DFT results

| formula | symmetry | method | result |
|---|---|---|---|
| KLiVF6 | C2, #5 | r2SCAN+U | valence band effective density of states Nv at 300 K 2e+21 cm^-3; separation of the two highest valence bands in the VBM spin channel 2.76 eV; separation of the valence-band edges of the two spin channels 2.76 eV |
| MnIn2TiO6 | R3, #146 | r2SCAN+U | valence band effective density of states Nv at 300 K 6.8e+19 cm^-3; separation of the two highest valence bands in the VBM spin channel 0.00 eV; separation of the valence-band edges of the two spin channels 1.67 eV |
| CsKTcO4 | P21/m | r2SCAN | valence band effective density of states Nv at 300 K 7.5e+20 cm^-3; separation of the two highest valence bands in the VBM spin channel 0.00 eV |
| Gd2VO4(PO4) | I-4m2, #119 | r2SCAN | valence band effective density of states Nv at 300 K 2.8e+20 cm^-3; separation of the two highest valence bands in the VBM spin channel 0.06 eV; separation of the valence-band edges of the two spin channels 0.02 eV |
| V2OF5 | P1, #1 | r2SCAN+U | valence band effective density of states Nv at 300 K 1.5e+21 cm^-3; separation of the two highest valence bands in the VBM spin channel 0.02 eV; separation of the valence-band edges of the two spin channels 0.01 eV |
| Ba2CoReO6 | Fm-3m, #225 | r2SCAN+U | valence band effective density of states Nv at 300 K 5.1e+20 cm^-3; separation of the two highest valence bands in the VBM spin channel 1.77 eV; separation of the valence-band edges of the two spin channels 2.01 eV |
| Cs2Pa2S5 | Cmce | r2SCAN+rVV10 | valence band effective density of states Nv at 300 K 1.2e+20 cm^-3; separation of the two highest valence bands in the VBM spin channel 0.11 eV; separation of the valence-band edges of the two spin channels 1.69 eV |
| RbCdRuCl6 | C2, #5 | r2SCAN+rVV10 | valence band effective density of states Nv at 300 K 5.6e+20 cm^-3; separation of the two highest valence bands in the VBM spin channel 0.01 eV; separation of the valence-band edges of the two spin channels 0.35 eV |